crystal  symmetry  case  method  remark  result
ZnTe  -  interstitial Fe atom  HSE06  -  emission width at 300 K (electron capture at charge +2) 0.22 eV
hexagonal perovskite Ba5Ta4O15  -  O self-interstitial  r2SCAN with HSE06 band edges  -  emission width at 300 K (electron capture at charge +1) 0.77 eV
SrIn2S4  Fddd, No. 70  substitutional Sn on the In site, 32h position, fractional coordinates 0.12, 0.25, 0.49  r2SCAN+rVV10 with HSE06 band edges  -  emission width at 300 K (hole capture at charge 0) 0.50 eV
MgInAlTe4  I-4, No. 82  substitutional Sn on the In site  r2SCAN+rVV10 with HSE06 band edges  -  emission width at 300 K (hole capture at charge 0) 0.29 eV
LiNbCl6  R-3  Mg on Li's site  r2SCAN+rVV10 with HSE06 band edges  further charges may be stable; The perfect crystal gains by a distortion that a defect or a carrier set off in another calculation, so it is probably unstable at 0 K, and these numbers are for the undistorted form  emission width at 300 K (hole capture at charge 0) 0.41 eV
K2Ge(IO3)6  R-3  As on Ge's site  r2SCAN with HSE06 band edges  -  emission width at 300 K (hole capture at charge -1) 0.67 eV
Al4CO4  Cmc21  interstitial C  r2SCAN with HSE06 band edges  -  emission width at 300 K (hole capture at charge 0) 0.83 eV
MgCdSe2  P3m1, No. 156  substitutional Li on the Cd site  r2SCAN+rVV10 with HSE06 band edges  -  emission width at 300 K (electron capture at charge 0) 0.43 eV
hafnon (HfSiO4)  -  interstitial P atom  r2SCAN with HSE06 band edges  further charges may be stable  emission width at 300 K (hole capture at charge -1) 0.72 eV
CuInGeSe4  I-4, No. 82  substitutional Nd on the In site  r2SCAN+rVV10 with HSE06 band edges  -  emission width at 300 K (hole capture at charge -2) 0.33 eV
BaSr2O3  Immm, No. 71  Sr vacancy  r2SCAN with HSE06 band edges  further charges may be stable  emission width at 300 K (electron capture at charge -1) 0.51 eV
Ga8SbAs7  F-43m, No. 216  antisite Sb on the Ga sublattice, 16e Wyckoff site, (x, y, z) = (0.62, 0.62, 0.62)  HSE06  further charges may be stable  emission width at 300 K (hole capture at charge +1) 0.24 eV
La2NBr2F  Ibam, No. 72  N vacancy  r2SCAN with HSE06 band edges  further charges may be stable  emission width at 300 K (electron capture at charge +3) 0.52 eV
delafossite LaCuO2  R-3m, No. 166  Cu vacancy  r2SCAN with HSE06 band edges  further charges may be stable  emission width at 300 K (electron capture at charge 0) 0.47 eV
CdZn7Se8  F-43m, No. 216  antisite Se on the Zn sublattice, 24g site at (0.0, 0.25, 0.25)  r2SCAN with HSE06 band edges  further charges may be stable  emission width at 300 K (electron capture at charge +1) 0.36 eV
Re6Se7I4  R3c, No. 161  I vacancy, site 6a: 0 0 0.14  r2SCAN+rVV10 with HSE06 band edges  further charges may be stable  emission width at 300 K (electron capture at charge 0) 0.16 eV
beta-Ga2O3  -  substitutional Ce on the Ga site, Wyckoff site 4i, x = 0.34, y = 0, z = 0.19  DD-RSH-CAM  further charges may be stable  emission width at 300 K (hole capture at charge 0) 0.76 eV
GaAl3O6  P-1, No. 2  substitutional Mg on the Ga site  r2SCAN with HSE06 band edges  further charges may be stable  emission width at 300 K (electron capture at charge 0) 0.77 eV
Cs2Ac2ZrSe6  C2/m, No. 12  substitutional F on the Se site, 8j site at (0.21, 0.15, 0.69)  r2SCAN+rVV10 with HSE06 band edges  further charges may be stable  emission width at 300 K (hole capture at charge 0) 0.38 eV
Mg4SnSe6  Cc  Al on Sn's site  r2SCAN+rVV10 with HSE06 band edges  -  emission width at 300 K (electron capture at charge 0) 0.49 eV
chalcopyrite CuBSe2  -  antisite B on the Se sublattice  r2SCAN with HSE06 band edges  further charges may be stable  emission width at 300 K (hole capture at charge -2) 0.44 eV
CdSnF6  R-3, No. 148  substitutional Sb on the Sn site  r2SCAN with HSE06 band edges  -  emission width at 300 K (hole capture at charge 0) 0.85 eV
CaGeO3 perovskite  Pnma  Ca vacancy  r2SCAN with HSE06 band edges  -  emission width at 300 K (electron capture at charge -1) 0.66 eV
Li4Ca(BO3)2  Pnnm, No. 58  substitutional Si on the B site  r2SCAN with HSE06 band edges  -  emission width at 300 K (hole capture at charge 0) 0.88 eV